When In4Se3S (P3m1) is calculated with r2SCAN+D3(BJ), the unit cell volume is 230.9 Å³ and the number of formula units Z is 1.

We ran r²SCAN on BiCuOS (P4/nmm) and found that its unit cell volume is 128.4 Å³ and its number of atoms in the cell is 8.

We ran HSE06 on MnBeTe2 (Cm) (remark: not the ground state) and found that its unit cell volume (Z = 6) is 651.0 Å³.

When CaMg2 (P63/mmc) is calculated with r²SCAN, the unit cell volume is 337.2 Å³ and the number of formula units Z is 4.

When TiSn4 (Cmmm) is calculated with r2SCAN+D3(BJ), the unit cell volume (Z = 2) is 248.7 Å³.

We ran r²SCAN on Rb4HfO4 (P-42_1c) and found that its unit cell volume is 399.1 Å³ and its number of formula units Z is 2.

When PdNiSi2 (Pmc21) is calculated with PET-MAD-S 1.6 (machine-learned potential), the unit cell volume (8 atoms) is 106.5 Å³.

We ran BEEF-vdW on CaZnAsN (P4/nmm) and found that its unit cell volume is 145.5 Å³, its number of atoms in the cell is 8 and its volume per atom is 18.19 Å³.